Calculations on Li3NiMoO5 (No. 2) with harmonic phonons (r2SCAN+U, with PBEsol+U's Born charges) yield an upper limit over lower limit of the lowest-frequency gap in the r2SCAN+U phonon spectrum (set to 1 without a gap) of 1, a zero-point vibrational energy (ZPVE) calculated with r2SCAN+U of 66.8 meV per atom, a phonon entropy at 298 K calculated with r²SCAN+U of 173 J/(mol K) and a CV at 298 K (harmonic, r²SCAN+U) of 192 J/(mol K).
Calculations on Sr2MnFeO6 (No. 225) with r2SCAN+U, harmonic yield an upper limit over lower limit of the lowest-frequency gap in the r2SCAN+U phonon spectrum (set to 1 without a gap) of 1.11, a zero-point vibrational energy (ZPVE) calculated with r2SCAN+U of 53.5 meV per atom and a phonon entropy at 298 K calculated with r²SCAN+U of 221 J/(mol K).
With harmonic phonons (r2SCAN+U, with PBEsol+U's Born charges), we obtain for Li2NiTiO4 (No. 13) an upper limit over lower limit of the lowest-frequency gap in the r2SCAN+U phonon spectrum (set to 1 without a gap) of 1, a zero-point vibrational energy (ZPVE) calculated with r2SCAN+U of 70.4 meV per atom, a phonon entropy at 298 K calculated with r²SCAN+U of 127.2 J/(mol K) and a CV at 298 K (harmonic, r²SCAN+U) of 149.6 J/(mol K).